DFT results

| Compound | Space group | Theory | Result |
|---|---|---|---|
| CeAg2HgCl8 | P2/m | r2SCAN+rVV10 | electron density-of-states effective mass 35 m_0; CB effective density of states at 300 K 5.3e+21 cm^-3; CB1–CB2 separation 0.12 eV; hole effective mass mp* 2.8 m_0; mh* (DOS) 5.6 m_0; NV (300 K) 3.3e+20 cm^-3 |
| C14H10O8 | C2/c | r2SCAN+rVV10 | electron density-of-states effective mass 11 m_0; CB effective density of states at 300 K 9.1e+20 cm^-3; CB1–CB2 separation 0.00 eV; hole effective mass mp* 2.8 m_0; mh* (DOS) 5.6 m_0; NV (300 K) 3.4e+20 cm^-3 |
| K4CaU3O12 | Im-3m | r²SCAN | electron density-of-states effective mass 18 m_0; CB effective density of states at 300 K 1.9e+21 cm^-3; CB1–CB2 separation 0.00 eV; hole effective mass mp* 3.1 m_0; mh* (DOS) 11 m_0; NV (300 K) 9.7e+20 cm^-3 |
| CaCl2 | Pbcn | r2SCAN+rVV10 | electron density-of-states effective mass 1.7 m_0; CB effective density of states at 300 K 5.4e+19 cm^-3; CB1–CB2 separation 0.00 eV; hole effective mass mp* 3.7 m_0; mh* (DOS) 4.7 m_0; NV (300 K) 2.5e+20 cm^-3 |
| Na2(OH)I | P2_1/m | r²SCAN | electron density-of-states effective mass 0.34 m_0; CB effective density of states at 300 K 5.1e+18 cm^-3; CB1–CB2 separation 1.69 eV; hole effective mass mp* 0.73 m_0; mh* (DOS) 2.3 m_0; NV (300 K) 8.9e+19 cm^-3 |
| CaMg2S3 | P-3m1 | r²SCAN | electron density-of-states effective mass 1.2 m_0; CB effective density of states at 300 K 3.5e+19 cm^-3; CB1–CB2 separation 0.74 eV; hole effective mass mp* 0.82 m_0; mh* (DOS) 0.98 m_0; NV (300 K) 2.4e+19 cm^-3 |
| SrGeO3 | P2_1/c | r²SCAN | electron density-of-states effective mass 0.43 m_0; CB effective density of states at 300 K 7.2e+18 cm^-3; CB1–CB2 separation 1.62 eV; hole effective mass mp* 9.3 m_0; mh* (DOS) 11 m_0; NV (300 K) 9.5e+20 cm^-3 |
| C20H28N2O4 | P-1 | r2SCAN+rVV10 | electron density-of-states effective mass 2.5 m_0; CB effective density of states at 300 K 1e+20 cm^-3; CB1–CB2 separation 0.10 eV; hole effective mass mp* 3.7 m_0; mh* (DOS) 3.3 m_0; NV (300 K) 1.5e+20 cm^-3 |
| SrZrO3 | P4mm | r²SCAN | electron density-of-states effective mass 0.81 m_0; CB effective density of states at 300 K 1.8e+19 cm^-3; CB1–CB2 separation 0.26 eV; hole effective mass mp* 1.8 m_0; mh* (DOS) 6.5 m_0; NV (300 K) 4.1e+20 cm^-3 |
| YNbCo2Sb2 | Pmn2_1 | r²SCAN | electron density-of-states effective mass 2.7 m_0; CB effective density of states at 300 K 1.1e+20 cm^-3; CB1–CB2 separation 0.00 eV; hole effective mass mp* 2.4 m_0; mh* (DOS) 4.6 m_0; NV (300 K) 2.4e+20 cm^-3 |
| BaTi8O16 | P-1 | r2SCAN+U | electron density-of-states effective mass 11 m_0; CB effective density of states at 300 K 8.6e+20 cm^-3; gap to the next-higher conduction band in the same spin channel 0.00 eV; hole effective mass mp* 42 m_0; mh* (DOS) 14 m_0; NV (300 K) 1.3e+21 cm^-3 |
| RbZn2(BO3)Cl2 | R32 | r²SCAN | electron density-of-states effective mass 0.50 m_0; CB effective density of states at 300 K 8.8e+18 cm^-3; CB1–CB2 separation 2.43 eV; hole effective mass mp* 2.2 m_0; mh* (DOS) 5.7 m_0; NV (300 K) 3.4e+20 cm^-3 |